Computed values

[r²SCAN+U] Sc3FeNiLi3O8 [C222]: volume of the conventional unit cell = 315.5 Å³, number of atoms in the cell = 32
[BEEF-vdW] hcp Sc: volume of the conventional unit cell (2 atoms) = 48.84 Å³
[DFT-PBEsol] half-Heusler PbAuSc: volume of the conventional unit cell (Z = 4) = 278.7 Å³
[rigid-ion Morse (force field)] delafossite CuAlO2 [R-3m]: volume of the conventional unit cell (hexagonal axes, Z = 3) = 118.1 Å³
[vdW-DF-cx] fcc Ir [Fm-3m]: volume of the conventional unit cell (4 atoms) = 56.86 Å³, volume per atom = 14.21 Å³
[DFT-r2SCAN] V2O5 (vanadium oxide) [Pbam]: volume of the conventional unit cell = 191.1 Å³, number of atoms in the cell = 14
[DFT-r2SCAN] YAg3Sc2Se6 (yttrium silver scandium selenide) [C2/m]: volume of the conventional unit cell = 545.8 Å³, number of formula units Z = 2, volume per atom = 22.74 Å³
[WC] FeAg [P4/mmm]: volume of the conventional unit cell = 28.70 Å³, number of atoms in the cell = 2
[rigid-ion Morse (force field)] ZrTiO4 (zirconium titanium oxide) [Pmmm]: volume of the conventional unit cell = 141.0 Å³, number of atoms in the cell = 12, volume per atom = 11.75 Å³
[r²SCAN+rVV10] K2PdCl4 (potassium palladium chloride) [P4/mmm]: volume of the conventional unit cell (Z = 1) = 196.4 Å³
[DFT-PBEsol] Ta4CN3 [Pm]: volume of the conventional unit cell = 93.40 Å³, number of formula units Z = 1, volume per atom = 11.68 Å³
[DFT-r2SCAN] YIrSi [P-6m2]: volume of the conventional unit cell (3 atoms) = 59.49 Å³
[DFT-r2SCAN] Mo4C3 (molybdenum carbide) [R3m]: volume of the conventional unit cell (hexagonal axes, 21 atoms) = 235.3 Å³, volume per atom = 11.20 Å³
[DFT-r2SCAN] BaRuO4 (barium ruthenium oxide) [I41/a]: volume of the conventional unit cell = 400.6 Å³, number of formula units Z = 4
[DFT-PBEsol] ScYN2 [P3m1]: volume of the conventional unit cell = 60.29 Å³, number of formula units Z = 1
[PET-OMATPES (a learned potential that was trained on r²SCAN), at its own relaxed structure and not DFT's] RhGe (rhodium germanide) [Pnma]: volume of the conventional unit cell = 120.6 Å³, number of atoms in the cell = 8